DFT results

[r2SCAN] orthorhombic Sr-Au-Zn compound Sr2Au5Zn5 [Pmmm, no. 47]: conventional cell volume = 236.6 Å³, number of formula units Z = 1, volume per atom = 19.72 Å³
[r2SCAN+D3(BJ)] trigonal SbGaSe2Te [P3m1, no. 156]: conventional cell volume (Z = 3) = 391.1 Å³, volume per atom = 26.07 Å³
[PBEsol] hexagonal HfZr2N3 (hafnium zirconium nitride) [P6_3/mmc, no. 194]: conventional cell volume (Z = 2) = 139.7 Å³
[PBEsol] orthorhombic W-Ag compound WAg [Cmmm, no. 65]: conventional cell volume = 64.40 Å³, number of atoms in the cell = 4
[HISS] trigonal K3Ta2BiO9 (potassium tantalum bismuth oxide) [P-3m1, no. 164]: conventional cell volume (15 atoms) = 193.4 Å³, volume per atom = 12.89 Å³
[PET-OMAD-S (machine-learned potential)] monoclinic Sn2Pb2SeSTe2 [Pm, no. 6]: conventional cell volume = 232.3 Å³, number of atoms in the cell = 8
[LDA] orthorhombic ZrGe (zirconium germanide) [Cmcm, no. 63]: conventional cell volume (8 atoms) = 143.5 Å³, volume per atom = 17.94 Å³
[LDA] ZnTlAlSe3Te [P1]: conventional cell volume = 181.1 Å³, number of atoms in the cell = 7
[r2SCAN] orthorhombic tridymite (SiO2) [C222_1, no. 20]: conventional cell volume (Z = 8) = 357.2 Å³
[PET-MAD-S 1.6 (machine-learned potential)] orthorhombic Sr-Hg-Sn compound Sr3Hg2Sn2 [Immm, no. 71]: conventional cell volume (Z = 2) = 457.1 Å³, volume per atom = 32.65 Å³
[PBE0-1/3] Ba2AuAs [Fm-3m]: conventional cell volume (16 atoms) = 509.6 Å³
[r2SCAN] tetragonal Ir2Al2Sr3BaSbAsO6 [P4mm, no. 99]: conventional cell volume (Z = 1) = 257.8 Å³
[PBEsol] Li2BiAsF12 [P-1]: conventional cell volume = 203.2 Å³, number of atoms in the cell = 16
[MACE-MPA-0 (machine-learned potential)] tetragonal NdCoSb2 (neodymium cobalt antimonide) [P4/nmm, no. 129]: conventional cell volume = 188.7 Å³, number of atoms in the cell = 8, volume per atom = 23.59 Å³
[r2SCAN+rVV10] monoclinic Zn5In2Te8 (zinc indium telluride) [P2, no. 3]: conventional cell volume = 460.7 Å³, number of formula units Z = 1
[rigid-ion Morse (force field)] monoclinic MgCo3O4 (magnesium cobalt oxide) [C2/m, no. 12] (remark: not the ground state): conventional cell volume = 152.7 Å³, number of formula units Z = 2